Calculated properties

a learned potential, harmonic, at constant volume, without any electrons' part, on a structure that the potential relaxed and DFT didn't gives alpha-cadmium sulfate (CdSO4) [Pmn2₁, orthorhombic] a harmonic heat capacity at 298 K by a learned potential of 98.4 J/(mol K). As measured, it has a heat capacity of 100 J/(mol K) (298 K).
PBEsol+DMFT predicts that tetragonal Fe₆PtNi [I4/mmm, tetragonal] has an electronic heat capacity coefficient γ of 147.28 mJ/(mol K²).